First-principles data

formula  symmetry  case  method  theoretical VBM–CBM gap [eV]
Hf2PtS4Se2  C2/m  -  rVV10  0.39
GaGe₂As  No. 122  -  HSE06  0.64
Nb₄Mo₃Pt  No. 47  +1.5% biaxial strain in the (001) plane  r2SCAN+SOC  0.00
Rh₃AsP  No. 24  +0.8% biaxial strain in the (100) plane  PBEsol+DMFT  0.00
MgZnSe₂  No. 122  -  PBEsol  1.88
Mg2Ge4Te2SSe3  Cm  -  r2SCAN  0.68
Ru₂TiGe  No. 225  -  HSE06  0.69
BaSrPb  No. 129  -  HSE06  0.35